Simulation summary

| Compound | Space group | Method | Result |
|---|---|---|---|
| SnPbAs2 | R3m, #160 | r2SCAN+rVV10 | unit cell volume (hexagonal axes) 299.7 Å³; number of formula units Z 3 |
| LiCrAmF6 | P21/c, #14 | r2SCAN+U | unit cell volume (36 atoms) 470.9 Å³; volume per atom 13.08 Å³ |
| cubic PbHfO3 | - | DFT-PBEsol | unit cell volume 69.26 Å³; number of formula units Z 1 |
| Zr4CN | Cmmm | PET-MAD-S 1.6 (machine-learned potential) | unit cell volume (Z = 2) 198.8 Å³ |
| Ra2MgMoO6 | P63mc, #186 | r2SCAN+rVV10 | unit cell volume 286.4 Å³; number of formula units Z 2 |
| LaAgMgSe3 | C2/m, #12 | r2SCAN+rVV10 | unit cell volume 1134 Å³; number of atoms in the cell 48 |
| YMg3AsP2 | R3m, #160 | r2SCAN+rVV10 | unit cell volume (hexagonal axes) 440.6 Å³; number of formula units Z 3; volume per atom 20.98 Å³ |
| MgRe2N4 | Pbcn, #60 | DFT-r2SCAN | unit cell volume 300.4 Å³; number of formula units Z 4; volume per atom 10.73 Å³ |
| Ni3Ga | Fm-3m, #225 | PET-OMat-S (machine-learned potential) | unit cell volume 183.0 Å³; number of formula units Z 4 |
| Ta2Ni4Ir | C2/m | DFT-r2SCAN | unit cell volume 181.9 Å³; number of formula units Z 2 |
| SrMnP2 | P21/m, #11 | DFT-r2SCAN | unit cell volume 345.3 Å³; number of atoms in the cell 16; volume per atom 21.58 Å³ |
| K2Fe2O(BO3)2 | P321 | r2SCAN+U+rVV10 | unit cell volume 560.0 Å³; number of formula units Z 3 |
| TiZrCN | R3m, #160 | DFT-r2SCAN | unit cell volume (hexagonal axes, 12 atoms) 134.8 Å³ |
| MoReS2Se2 | Cm, #8 | PBE+D3(BJ) | unit cell volume (Z = 2) 216.8 Å³; volume per atom 18.07 Å³ |
| Ti3Co2Ni3 | P-62m | SG4 | unit cell volume 99.16 Å³; number of atoms in the cell 8 |
| IrAg2NiAl4 | Fmm2 | PET-OMat-S (machine-learned potential) | unit cell volume 465.0 Å³; number of atoms in the cell 32 |